Crystal & Space group & Method & Surface energy [J/m²] \\
\hline
(0001)-oriented Y₁₀Ge₃Bi₃ surface & P6̄2m & DFT-r2SCAN & 0.9 \\